DFT results

Task: estimate the r2SCAN meta-GGA result for SrAuGa (No. 194).
Answer: N(EF) 0.56 per eV per atom

Q: What does r2SCAN meta-GGA give for Hf₂AuAl₃ (No. 166)?
A: The avg. Im ε_inter for λ from 800 to 2500 nm is 33.

Q: What does MS1 give for ScSb (P63/mmc) (started as wurtzite)?
A: The near-Fermi-level density of states (DOS, window half-width ≈ 0.2 eV) is 0.090 states/eV per atom and the total energy with respect to the NaCl-type structure is 232.3 meV/atom.

Task: estimate the r2SCAN meta-GGA result for Ti2AgIn3 (P4/mmm).
Answer: ρλ along the worst axis 63.2 ×10⁻¹⁶ Ω m²

Q: What does r2SCAN meta-GGA give for Sc₂ZrPd₄Si₄ (No. 71)?
A: The 3p-projected electron count per Si site in the occupied bands is 3.1 and the barycentre of the filled part of the Si 3p band referenced to the Fermi energy is -3.44 eV.

Task: estimate the r2SCAN+rVV10 result for a cubic GaSb(110)/cubic Li₂Se(110) stack.
Answer: work of separation W_sep 0.847 J/m2, shortest film–substrate distance 2.60 angstrom and interface dipole Δ 1.12 eV

Q: What does r2SCAN meta-GGA give for Rb₃Ho(PO₄)₂ (No. 164)?
A: The in-plane (ab) hole effective mass is 7.1 mₑ and the m*h,∥c is 4.0 mₑ.

Task: estimate the r2SCAN+rVV10 result for melt-quenched amorphous Ge₁₆In₁₂Se₇₂ (remark: a learned potential made the glass).
Answer: optical dielectric constant 7.14 and ε(0) 11.8

Q: What does r2SCAN+rVV10 give for defect chalcopyrite CdAl2Te4 (I-4)?
A: The single-crystal elastic constant C16 is 0.5 GPa.

Task: estimate the MACE-MPA-0 (machine-learned potential) result for a zinc dopant on a palladium site (site 3 of 4) in Cr₂MnPd₉ (No. 123) (1 of 36 replaced).
Answer: ΔE_sub -0.78 eV

Q: What does r2SCAN+rVV10 give for Cu₂ZnGeTe₂S₂ (No. 5)?
A: The LTC in the direction of easiest heat flow at 300 K from the phonon Boltzmann equation at the r2SCAN level is 6.79 W/(m K).

Q: What does r2SCAN+rVV10 with HSE06 band edges give for a film of cubic PbTe(110) on cubic Si(110), coincidence cell 2?
A: The valence band step from Si to PbTe is 0.0471 eV and the conduction band step from Si to PbTe is -0.683 eV.

Experimentally, BeO (P63mc) has a static permittivity of 6.5 (ceramic, at 1 MHz).
Q: What does r2SCAN+D3(BJ) give for BeO (No. 136)?
A: The static k value is 6.7.

Task: estimate the GGA-PBEsol result for HfCoSi₂ (No. 63).
Answer: formation energy -0.73 eV/atom

Task: estimate the r2SCAN+rVV10 result for Cs₃Ga₃C₁₆ (No. 191).
Answer: B0 80 GPa

Q: What does GGA-PBEsol give for InAl2BAs4 (R3m) (remark: without LO-TO splitting)?
A: The highest optical phonon frequency at Γ is 619 cm⁻¹.

Q: What does r2SCAN+U give for CaCrP₂O₇ (No. 2)?
A: The theoretical Eg is 2.24 eV.

Q: What does r2SCAN+rVV10 give for a cubic Pd(110)/cubic GaAs(110) stack (remark: this method failed a lab check: work of separation)?
A: The work of separation W_sep is 2.94 J/m2.

Task: estimate the r2SCAN meta-GGA result for NaLi₆SbO₆ (No. 166).
Answer: electron effective mass in the ab plane 0.46 mₑ and conduction-band effective mass along c 0.58 mₑ

Q: What does r2SCAN meta-GGA give for InGaPAs (No. 160)?
A: The formation energy is -0.39 eV/atom.

Q: What does r2SCAN meta-GGA give for Sr₃V₂O₃S₄ (No. 173) (at T = 300 K)?
A: The cubic-to-harmonic force ratio in percent at classical thermal displacements is 17, the 100 × τ_4ph⁻¹/τ_total⁻¹ for heat-carrying modes is 11 and the percentage of κ_lat carried by phonon coherences is 17.

Task: estimate the r2SCAN meta-GGA result for La6Ru2Au (C2/m).
Answer: N(EF) 0.90 per eV per atom

Q: What does r2SCAN meta-GGA give for FeRh₂Cu (No. 225)?
A: The theoretical Eg is 0.00 eV.

Q: What does r2SCAN meta-GGA give for Mn₂Fe₂IrPtAl₂ (No. 115)?
A: The Mn-site Vzz is 1.84 ×10²¹ V/m², the magnitude of the Mn quadrupole coupling constant is 14.7 MHz, the highest-frequency Mn NQR line is 4.40 MHz, the Al-site Vzz is -0.57 ×10²¹ V/m² and the EFG asymmetry parameter η at the Al site is 0.64.